Mo2 Ta1 Ti1 in #225
functional: DFT (PBEsol)
bulk modulus B_0: 215 GPa

tetragonal AlInP₂(112) [zincblende (110)]/monoclinic Cu₂SiSe₃(010) heterointerface
functional: r²SCAN+rVV10 with HSE06 band edges
hole barrier from AlInP₂ into Cu₂SiSe₃: -0.606 eV
electron barrier from Cu₂SiSe₃ into AlInP₂: 0.168 eV

Al1 Co1 Pd1 Zr1 in #216
functional: r²SCAN with spin–orbit coupling
MAE per unit volume: -0.18 MJ/m³
magnetic anisotropy energy (MAE): -0.068 meV per magnetic atom

Na1 Rb3 S6 Th2 in #12, temp. 600 K
functional: r²SCAN+rVV10
frequency at 50% cumulative lattice thermal conductivity: 38 cm-1
frequency at 90% cumulative lattice thermal conductivity: 86 cm-1

Ba1 N2 O2 Si2 in #36
functional: DFT (r2SCAN)
heat of formation: -2.3 eV per atom

theta-Al2O3 in C2/m, Si on Al's site next to Si on Al's site
functional: DFT (r2SCAN)
lowest calculated energy vs. the NN pair (charge +2, separation 4.17 Å): -0.08 eV

chalcopyrite silver aluminum ditelluride
functional: DFT (PBEsol)
heat of formation: -0.3 eV per atom

Au3Mg in I4/mmm
functional: DFT (PBEsol)
bulk modulus B_0: 135 GPa

tetragonal BaSrTi₂O₆(100) [perovskite (110)]/orthorhombic YFeO₃(001) heterointerface
functional: r²SCAN+rVV10 with HSE06 band edges
hole barrier from BaSrTi₂O₆ into YFeO₃: -0.68 eV
electron barrier from YFeO₃ into BaSrTi₂O₆: -1.00 eV

MgNiGe2 in P4/nmm
functional: DFT (r2SCAN)
bare Drude plasma energy: 5.96 eV
smallest principal Drude plasma energy ħω_p: 2.74 eV
lowest plasmon energy: 16.50 eV
opaque-surface solar absorptance α_sol: 39 %
visible light transmission (VLT) through a 10 nm film: 19 %
width of the hyperbolic frequency range: 0.08 eV

NbNi5Cu2 in I4/mmm
functional: DFT (r2SCAN)
remark: metallic, and in good metals electrons carry most of the heat
ratio of bulk to shear moduli (K/G): 2.44
longitudinal sound velocity: 5.88 km s⁻¹
shear wave velocity: 3.03 km s⁻¹
mean acoustic wave velocity: 3.39 km s⁻¹
T_D: 448 K
minimum phonon thermal conductivity: 1.3 W/m-K

Y2VPt3Ge4 in P-4m2
functional: DFT (r2SCAN)
minimum platinum–germanium bond distance d_min: 2.45 Å
minimum vanadium–germanium bond distance d_min: 2.54 Å
minimum yttrium–germanium bond distance d_min: 3.17 Å